Calculated properties

Calculations on the Li-Pd-Sn compound Li₂Pd₅Sn (#139) with r2SCAN meta-GGA yield a mean atoms-in-molecules (AIM) basin volume for Li of 3.3 Å³, a mean atoms-in-molecules (AIM) basin volume for Pd of 19.5 Å³ and a mean atoms-in-molecules (AIM) basin volume for Sn of 16.2 Å³.